1. alpha-Sn in Fd-3m, cubic: DFT-PBE unit cell volume (8 atoms) 294.6 Å³
2. ZrInAl2 in P4/mmm, tetragonal: DFT (LDA) unit cell volume 72.13 Å³, number of formula units Z 1, volume per atom 18.03 Å³
3. Sc5Ge4 in C2/m, monoclinic: DFT (r2SCAN) unit cell volume 354.2 Å³, number of formula units Z 2
4. PbSrZr2O6 in Fm-3m, cubic: DFT (LDA) unit cell volume 554.9 Å³, number of formula units Z 4, volume per atom 13.87 Å³
5. hexagonal Mn3Ge: SevenNet-0 (machine-learned potential) unit cell volume (Z = 2) 96.72 Å³
6. CsPSSe2 in Immm, orthorhombic: PBEsol+D3(BJ) (remark: doubtful: it relaxed to a cell whose proportions differ from the given one's by over 8%) unit cell volume 554.7 Å³, number of formula units Z 4
7. La2Cu2O5 in C2/m, monoclinic: DFT (r2SCAN) unit cell volume 252.5 Å³, number of formula units Z 2
8. Sc2ZnC in P4/nmm: DFT (r2SCAN) unit cell volume (Z = 2) 127.3 Å³, volume per atom 15.91 Å³
9. Ti2RePd in P4/mmm, tetragonal: DFT-PBE unit cell volume (4 atoms) 62.08 Å³, volume per atom 15.52 Å³
10. NaAuBaSe2 in P2/c: DFT (r2SCAN) unit cell volume (10 atoms) 300.4 Å³
11. Ba2Cu4GeSb3 in P-4m2: DFT (r2SCAN) unit cell volume (Z = 1) 226.8 Å³
12. Mg2Cd2Te3Se in C2, monoclinic: DFT-PBEsol unit cell volume 511.3 Å³, number of formula units Z 2, volume per atom 31.96 Å³